Calculated properties

Formula & Symmetry & Method & n (λ = 589 nm, E at 32° to a) & n at 589 nm along the indicatrix axis 35° from the crystallographic c axis & Refractive index at 589 nm in a direction 34° from the b axis \\
\hline
C$_{10}$H$_{10}$Cl$_{2}$HgN$_{6}$O$_{2}$ & No. 2 & r2SCAN+rVV10 shifted to the HSE06 gap & 1.63 & 1.94 & 2.04 \\